Ge2Ni3Y2 (C2/m, no. 12); r²SCAN; states at the Fermi level per eV per atom of its element (Y 4d): 0.56; states at the Fermi level per eV per atom of its element (Ni 3d): 0.50; states at the Fermi level per eV per atom of its element (Ge 4s): 0.018; states at the Fermi level per eV per atom of its element (Ge 4p): 0.36